DFT results

| formula | space group | method | result |
|---|---|---|---|
| NaMgFeF6 | Pm | r2SCAN+U | cell volume 221.2 Å³; number of formula units Z 2 |
| cubic nickel disilicide | Fm-3m | MACE-MPA-0 (machine-learned potential) | unit cell volume (12 atoms) 161.6 Å³ |